Formula & Symmetry & experimental value & Functional & Electronic band gap at the r2SCAN level without SOC [eV] \\
\hline
PbAg$_{2}$Cs$_{2}$Br$_{6}$ & C2/m, No. 12 & - & r²SCAN & 2.43 \\
In$_{2}$Na$_{2}$TeS$_{6}$ & C2/m, No. 12 & - & r²SCAN & 1.78 \\
Sr4Nb3O10(PO4) & P1 & - & r²SCAN & 2.51 \\
Ga$_{3}$Tl$_{2}$RbF$_{12}$ & R$\bar{3}$m, No. 166 & - & r²SCAN & 5.63 \\
Ba3ScBi3 & Cmce & - & r²SCAN & 0.94 \\
Ca(NH3)2Cl2 & Imma & - & r²SCAN & 5.62 \\
Tl2Te3 & C2/c & band gap = 0.7 eV & r²SCAN & 0.72 \\
Ba3CaSe4 & P4/mmm & - & r²SCAN & 2.27 \\
Na2CaF4 & I41/amd & - & r²SCAN & 7.52 \\
ZnYB$_{5}$O$_{10}$ & P2$_{1}$/c, No. 14 & - & r²SCAN & 5.98 \\
Ag$_{2}$Rb$_{2}$GeSe$_{4}$ & Fddd, No. 70 & Ag2Rb2GeSe4 (orthorhombic): band gap = 1.83 eV & r²SCAN & 1.64 \\